Computed values

Calculations on In on W's site in AgInW2O8 (P2/c) with r²SCAN with HSE06 band edges (remark: further charges may be stable) yield a no. of unpaired electrons for defect charge -1 of 2, a no. of unpaired electrons for defect charge -2 of 1 and a no. of unpaired electrons for defect charge -3 of 0.00.

Calculations on a nitrogen-for-oxygen substitution in TiSn9O20 (C2/m) (site 4i at 0.06 0 0.25) with r²SCAN with HSE06 band edges (remark: further charges may be stable) yield a no. of unpaired electrons for defect charge 0 of 1 and a no. of unpaired electrons for defect charge -1 of 0.00.

With r²SCAN with HSE06 band edges, we obtain for an arsenic vacancy in AgAsTeO6 (P-31c) a no. of unpaired electrons for defect charge 0 of 5 and a no. of unpaired electrons for defect charge -1 of 4.

Calculations on a barium-for-rubidium substitution in Rb2ZnH4 (Pnma) (site 4c at 0.02 0.25 0.18) with r²SCAN with HSE06 band edges (remark: further charges may be stable) yield a no. of unpaired electrons for defect charge +1 of 0.00 and a no. of unpaired electrons for defect charge 0 of 1.

Calculations on an iron-for-magnesium substitution in BaMg2Bi2 (P-3m1) with r²SCAN+rVV10 with HSE06 band edges yield a no. of unpaired electrons for defect charge +1 of 5, a no. of unpaired electrons for defect charge 0 of 4 and a no. of unpaired electrons for defect charge -1 of 3.

Calculations on a niobium-for-zirconium substitution in Sr2Zr3O8 (C2/m) (site 4h at 0 0.26 0.5) with r²SCAN with HSE06 band edges (remark: further charges may be stable) yield a no. of unpaired electrons for defect charge +1 of 0.00, a no. of unpaired electrons for defect charge 0 of 1 and a no. of unpaired electrons for defect charge -1 of 2.

With r²SCAN+rVV10 with HSE06 band edges, we obtain for a fluorine-for-sulfur substitution in ordered W0.5Mo0.5S2 (P-6m2) (site 2g at 0 0 0.38) a no. of unpaired electrons for defect charge +1 of 0.00, a no. of unpaired electrons for defect charge 0 of 1 and a no. of unpaired electrons for defect charge -1 of 0.00.

With r²SCAN with HSE06 band edges, we obtain for a germanium-for-antimony substitution in silver(I) hexafluoroantimonate (Ia-3) (remark: further charges may be stable) a no. of unpaired electrons for defect charge 0 of 1 and a no. of unpaired electrons for defect charge -1 of 0.00.

Calculations on a magnesium-for-gallium substitution in Ag2GaAlSe4 (I-4) with r²SCAN+rVV10 with HSE06 band edges yield a no. of unpaired electrons for defect charge 0 of 1 and a no. of unpaired electrons for defect charge -1 of 0.00.

Calculations on S vacancy in K2ThSeS2 (C2/m) with r²SCAN+rVV10 with HSE06 band edges (remark: further charges may be stable) yield a no. of unpaired electrons for defect charge +2 of 0.00, a no. of unpaired electrons for defect charge +1 of 1 and a no. of unpaired electrons for defect charge 0 of 0.00.

Calculations on a manganese-for-gallium substitution in Sr3GaN3 (P6_3/m) with r²SCAN with HSE06 band edges (remark: further charges may be stable; Its formation energy is below zero at every Fermi level, so either the crystal takes up this defect in bulk, or a competing phase that would limit it isn't listed) yield a no. of unpaired electrons for defect charge +2 of 0.00 and a no. of unpaired electrons for defect charge +1 of 1.

With r²SCAN with HSE06 band edges, we obtain for Mo on Ta's site in Ta2Pt3Se8 (Pbam) (remark: further charges may be stable) a no. of unpaired electrons for defect charge +1 of 0.00 and a no. of unpaired electrons for defect charge 0 of 1.

With r²SCAN with HSE06 band edges, we obtain for a lithium-for-strontium substitution in Sr2CuO2Br (R-3m) a no. of unpaired electrons for defect charge 0 of 1 and a no. of unpaired electrons for defect charge -1 of 0.00.

Calculations on a scandium antisite on the indium site in ScInSe2 (R3m) with r²SCAN+rVV10 with HSE06 band edges (remark: further charges may be stable) yield a no. of unpaired electrons for defect charge +1 of 1 and a no. of unpaired electrons for defect charge 0 of 0.00.

With r²SCAN with HSE06 band edges, we obtain for an oxygen vacancy in Ba7SrTi8O24 (I4mm) (site 8d at 0.25 0 0.87) (remark: further charges may be stable; By its imaginary polar vibration the perfect crystal would distort at 0 K, and these numbers are for the undistorted form) a no. of unpaired electrons for defect charge +2 of 0.00 and a no. of unpaired electrons for defect charge +1 of 1.

With r²SCAN with HSE06 band edges, we obtain for a niobium-for-silicon substitution in defect zinc-blende Si3P4 a no. of unpaired electrons for defect charge +1 of 0.00 and a no. of unpaired electrons for defect charge 0 of 1.

With r²SCAN with HSE06 band edges, we obtain for a tantalum vacancy in aluminum orthotantalate (C2/m) a no. of unpaired electrons for defect charge +2 of 1, a no. of unpaired electrons for defect charge +1 of 0.00, a no. of unpaired electrons for defect charge 0 of 1, a no. of unpaired electrons for defect charge -1 of 2, a no. of unpaired electrons for defect charge -2 of 1 and a no. of unpaired electrons for defect charge -3 of 0.00.

Calculations on a silicon-for-boron substitution in Ba3(BO3)P (P6_3/mmc) with r²SCAN with HSE06 band edges yield a no. of unpaired electrons for defect charge +1 of 0.00, a no. of unpaired electrons for defect charge 0 of 1 and a no. of unpaired electrons for defect charge -1 of 0.00.

Calculations on Mn on W's site in Lu2WO6 (P212121) with r²SCAN with HSE06 band edges yield a no. of unpaired electrons for defect charge +1 of 2, a no. of unpaired electrons for defect charge 0 of 3 and a no. of unpaired electrons for defect charge -2 of 3.

With r²SCAN with HSE06 band edges, we obtain for a scandium antisite on the strontium site in Sr3Sc2O6 (I4/mmm) (site 2a at 0 0 0) (remark: further charges may be stable) a no. of unpaired electrons for defect charge +1 of 0.00 and a no. of unpaired electrons for defect charge 0 of 1.

With r²SCAN with HSE06 band edges, we obtain for F on O's site in Y2WO6 (P212121) (site 4a at 0.08 0.84 0.03) a no. of unpaired electrons for defect charge +1 of 0.00 and a no. of unpaired electrons for defect charge 0 of 1.

Calculations on a copper-for-beryllium substitution in LiBeP (P4/nmm) with r²SCAN with HSE06 band edges yield a no. of unpaired electrons for defect charge 0 of 1 and a no. of unpaired electrons for defect charge -1 of 0.00.

With r²SCAN+rVV10 with HSE06 band edges, we obtain for a cadmium vacancy in CdAl4Sb4S (R3m) (remark: further charges may be stable) a no. of unpaired electrons for defect charge -1 of 1 and a no. of unpaired electrons for defect charge -2 of 0.00.

Calculations on a lithium self-interstitial in dilithium cyanamide (I4/mmm) with r²SCAN with HSE06 band edges (remark: further charges may be stable) yield a no. of unpaired electrons for defect charge +1 of 0.00 and a no. of unpaired electrons for defect charge 0 of 1.

Calculations on a nitrogen-for-oxygen substitution in SbO(AsO4) (P2_12_12_1) (site 4a at 0.19 0.02 0.81) with r²SCAN with HSE06 band edges (remark: further charges may be stable) yield a no. of unpaired electrons for defect charge 0 of 1 and a no. of unpaired electrons for defect charge -1 of 0.00.

With r²SCAN with HSE06 band edges, we obtain for an oxygen vacancy in Sr2PO3N (Pnma) (site 8d at 0.23 0.53 0.33) (remark: further charges may be stable) a no. of unpaired electrons for defect charge +2 of 0.00, a no. of unpaired electrons for defect charge +1 of 1, a no. of unpaired electrons for defect charge 0 of 0.00 and a no. of unpaired electrons for defect charge -2 of 0.00.

Calculations on a gallium antisite on the scandium site in orthorhombic Sr2ScGaO5 with r²SCAN with HSE06 band edges yield a no. of unpaired electrons for defect charge +1 of 1 and a no. of unpaired electrons for defect charge 0 of 0.00.

Calculations on a calcium vacancy in γ-tricalcium orthophosphate (site 6c at 0 0 0.2) with r²SCAN with HSE06 band edges (remark: further charges may be stable) yield a no. of unpaired electrons for defect charge -1 of 1 and a no. of unpaired electrons for defect charge -2 of 0.00.

Calculations on a beryllium-for-aluminum substitution in MgAl2SiN4 (I-42m) with r²SCAN with HSE06 band edges (remark: further charges may be stable) yield a no. of unpaired electrons for defect charge 0 of 1 and a no. of unpaired electrons for defect charge -1 of 0.00.

With r²SCAN with HSE06 band edges, we obtain for Mg vacancy in MgSiAsP (I212121) (remark: further charges may be stable) a no. of unpaired electrons for defect charge +2 of 0.00, a no. of unpaired electrons for defect charge +1 of 1, a no. of unpaired electrons for defect charge 0 of 0.00, a no. of unpaired electrons for defect charge -1 of 1 and a no. of unpaired electrons for defect charge -2 of 0.00.

Calculations on a lanthanum-for-barium substitution in melilite-type Ba2MgGe2O7 with r²SCAN with HSE06 band edges yield a no. of unpaired electrons for defect charge +1 of 0.00, a no. of unpaired electrons for defect charge 0 of 1 and a no. of unpaired electrons for defect charge -1 of 0.00.

Calculations on a selenium antisite on the arsenic site in InAsSe3 (C2/m) with r²SCAN+rVV10 with HSE06 band edges (remark: further charges may be stable) yield a no. of unpaired electrons for defect charge 0 of 1 and a no. of unpaired electrons for defect charge -1 of 0.00.